trigonal VTi2SiP5 [P3m1, #156]
functional: r2SCAN+rVV10
ρ_calc: 3.66 g/cc
decomposition energy (negative if stable): 154 meV/atom
E_coh: 4.85 eV/atom
Fermi-level density of states: 0.42 per eV per atom